r²SCAN gives YZn3N3 in P63/mmc a mean electron mass of 0.17 electron masses. r2SCAN+rVV10 predicts that AuAsSe in Pca21 (at 300 K) has a median speed (heat carriers along the best direction) of 1.7 km/s and a median lifetime (heat carriers along the best direction) of 33 ps.